Simulation summary

1. Li3BaHoO4 (P-42m): r2SCAN meta-GGA (remark: 4f moments left out) total spin moment per formula unit 0.00 μB
2. AlPON$_2$ (Cc): r2SCAN meta-GGA total spin moment 0.00 μB per formula unit
3. Sr$_6$V$_3$MnO$_{14}$ (Amm2): PBE+U (remark: another spin order may be lower) total spin moment 4.01 μB/formula unit
4. FeRhPt$_{14}$ (Amm2): r2SCAN meta-GGA net magnetic moment per formula unit 9.37 μB
5. CrVO4-type iron vanadate: r²SCAN+U+rVV10 net magnetic moment 0.00 μB/formula unit
6. Co$_4$Sn (I4/m): r2SCAN meta-GGA net magnetic moment 6.68 μB/formula unit
7. MgTaO2N (Cc): HSE06 hybrid DFT magnetic moment 0.00 μB per formula unit
8. NaYbP2S6 (P-1): PBE+D3 net moment per formula unit 0.93 μB